Compound	Symmetry	Functional	Result
AlGe$_{2}$O$_{6}$Ta	Fm$\bar{3}$m	MACE-MPA-0 (machine-learned potential)	unit cell volume (Z = 4) 464.4 Å³; volume per atom 11.61 Å³
SnGe2Si21	Cm	DFT-PBEsol	unit cell volume (Z = 2) 994.6 Å³; volume per atom 20.72 Å³
Pd$_{6}$WZn	P4/mmm	DFT-r2SCAN	unit cell volume (Z = 1) 117.5 Å³
HNa$_{2}$PZn	P2$_{1}$/m	PET-OMat-S (machine-learned potential)	volume of the conventional unit cell (10 atoms) 174.6 Å³; volume per atom 17.46 Å³